Sc2PtGa (P21/m)
functional: r²SCAN
elastic constant (C11): 196 GPa
elastic constant (C12): 73.8 GPa
elastic constant (C13): 70.8 GPa
elastic constant (C22): 202 GPa
elastic constant (C23): 90.2 GPa
elastic constant (C33): 85.9 GPa

C10H8Cl2Fe (C2/c, No. 15)
functional: r2SCAN+rVV10
elastic constant (C46): 0.5 GPa

IrLaCa2O6 (P2_1/c, No. 14)
functional: r²SCAN
elastic constant (C44): 42.9 GPa
elastic constant (C55): 43.8 GPa
elastic constant (C66): 62.9 GPa
elastic constant (C15): 0.6 GPa
elastic constant (C25): 17.3 GPa
elastic constant (C35): -9.0 GPa

Ca2FeNi3P4 (P-4m2)
functional: r²SCAN
elastic constant (C11): 190 GPa
elastic constant (C12): 66.7 GPa
elastic constant (C13): 82.8 GPa
elastic constant (C33): 185 GPa
elastic constant (C44): 69.2 GPa
elastic constant (C66): 45.9 GPa

manganese dihydrogen diphosphate (C2/c, No. 15)
functional: r2SCAN+U
elastic constant (C46): 6.3 GPa

Co3TaSc2 (Cmmm, No. 65)
functional: r²SCAN
elastic constant (C44): 79.7 GPa
elastic constant (C55): 77.2 GPa
elastic constant (C66): 85.6 GPa

BaCaZnAs2 (Cmc21)
functional: r2SCAN+rVV10
elastic constant (C44): 24.0 GPa
elastic constant (C55): 34.8 GPa
elastic constant (C66): 47.2 GPa

La4CaS5 (I4/m, No. 87)
functional: r2SCAN+rVV10
elastic constant (C11): 175 GPa
elastic constant (C12): 46.1 GPa
elastic constant (C13): 23.8 GPa
elastic constant (C33): 202 GPa
elastic constant (C44): 26.7 GPa
elastic constant (C66): 47.4 GPa

Hf4CrZn3 (P4/mmm)
functional: r²SCAN
elastic constant (C11): 173 GPa
elastic constant (C12): 111 GPa
elastic constant (C13): 103 GPa
elastic constant (C33): 153 GPa
elastic constant (C44): 90.7 GPa
elastic constant (C66): 88.1 GPa

V3SnCrTe8 (R3m, No. 160)
functional: r2SCAN+rVV10
elastic constant (C11): 75.0 GPa
elastic constant (C12): 25.5 GPa
elastic constant (C13): 27.2 GPa
elastic constant (C33): 86.9 GPa
elastic constant (C44): 19.3 GPa
elastic constant (C14): 5.0 GPa

Ga3ZnY4 (Pmm2, No. 25)
functional: r²SCAN
elastic constant (C44): 42.3 GPa
elastic constant (C55): 49.0 GPa
elastic constant (C66): 71.2 GPa

Ta5TiC6 (C2/m, No. 12)
functional: r²SCAN
elastic constant (C11): 620 GPa
elastic constant (C12): 166 GPa
elastic constant (C13): 195 GPa
elastic constant (C22): 620 GPa
elastic constant (C23): 194 GPa
elastic constant (C33): 592 GPa

Tm4O7BCl (P2_1/c, No. 14)
functional: r²SCAN
elastic constant (C46): -7.9 GPa

InGd3O6 (Cmc2_1, No. 36)
functional: r²SCAN
elastic constant (C11): 233 GPa
elastic constant (C12): 80.7 GPa
elastic constant (C13): 88.0 GPa
elastic constant (C22): 217 GPa
elastic constant (C23): 72.9 GPa
elastic constant (C33): 296 GPa

Fe4ZrSc (F-43m, No. 216)
functional: r²SCAN
elastic constant (C11): 223 GPa
elastic constant (C12): 85.8 GPa
elastic constant (C44): 90.7 GPa

Cu3S2F2 (P21/c)
functional: r²SCAN
elastic constant (C44): 19.2 GPa
elastic constant (C55): 21.9 GPa
elastic constant (C66): 11.9 GPa
elastic constant (C15): -9.4 GPa
elastic constant (C25): 8.8 GPa
elastic constant (C35): -18.1 GPa